DFT results

diindium trioxide (In2O3) (Pbcn, no. 60) | r2SCAN+rVV10 | magnetic moment 0.00 μB/formula unit
MgNi2H3 (Cmce, no. 64) | r2SCANh | total spin moment 0.00 μB per formula unit
BeSiO3 (I-42d) | HSE | total spin moment 0.00 μB per formula unit
Ba2CeZrO6 (C2/m, no. 12) | r²SCAN | total spin moment per formula unit 0.00 μB
CH4O2Se (P-1, no. 2) | PBE+D3 | magnetic moment per formula unit 0.00 μB
MgMnRh2 (Fm-3m, no. 225) | HSE (remark: not the ground state) | magnetic moment 4.61 μB per formula unit
PrNi5 (P6/mmm, no. 191) | GGA-PBEsol (remark: 4f moments left out) | magnetic moment 1.37 μB per formula unit
FeNi4GaTe2 (R3m, no. 160) | r²SCAN | magnetic moment per formula unit 0.00 μB
FeTa3N6 (Cm, no. 8) | r²SCAN | total magnetic moment 0.00 μB per formula unit
BiSiTe3 (R-3) | r2SCAN+rVV10 | magnetic moment 0.00 μB per formula unit
TiAlIr2Co8 (P-4m2) | revTPSS (remark: doubtful; another spin order may be lower) | magnetic moment 13.21 μB per formula unit
Sc2OsB2 (P4/mbm, no. 127) | GGA-PBE | magnetic moment 0.00 μB per formula unit
Fe14CoPb (Cmmm, no. 65) | WC (remark: another spin order may be lower) | magnetic moment 33.34 μB per formula unit
CsNiSO4 (Pnma, no. 62) | PBE+U (remark: another spin order may be lower) | total magnetic moment 1.00 μB per formula unit
CuSc2O4 (C2/c, no. 15) | r2SCAN+rVV10 | magnetic moment 0.00 μB/formula unit
TiAlSe3 (Pnma, no. 62) | SOGGA (remark: other calculations of this phase find no net moment) | magnetic moment 1.00 μB/formula unit
Ti7AgAl24 (P4/mmm, no. 123) | r²SCAN | total magnetization per formula unit 0.00 μB
Co3V8O24 (P-1, no. 2) | r2SCAN+U | net moment 0.00 μB/formula unit
CsP3O8 (P-3, no. 147) | r²SCAN | total spin moment 0.00 μB/formula unit
CsLaSn (Pnma, no. 62) | r²SCAN | net moment 0.00 μB/formula unit
delafossite AuAlO2 (R-3m, no. 166) | r²SCAN | total magnetic moment 0.00 μB per formula unit
BaCr2H4O (I4mm, no. 107) | r²SCAN | net moment per formula unit 0.00 μB
cesium strontium chloride (CsSrCl3) (R-3, no. 148) | r2SCAN+rVV10 | total spin moment 0.00 μB per formula unit
MnCrF4 (I41md) | r²SCAN | total magnetic moment 1.00 μB/formula unit